Q: What does PBE+U give for Tl3BiV2O8 in P-3m1, #164?
A: The unit-cell volume (Z = 1) is 246.3 Å³.

Q: What does GGA-PBE give for PbSi11 in P3m1, #156?
A: The unit-cell volume is 262.2 Å³ and the number of formula units Z is 1.

Q: What does r2SCAN+rVV10 give for Sc2SiSe5 in P-1, #2?
A: The unit-cell volume is 448.2 Å³, the number of formula units Z is 2 and the volume per atom is 28.01 Å³.

Task: estimate the r2SCAN+rVV10 result for Ba5(S3)(HF2)2F6 in P1, #1.
Answer: unit-cell volume (Z = 1) 378.8 Å³ and volume per atom 18.94 Å³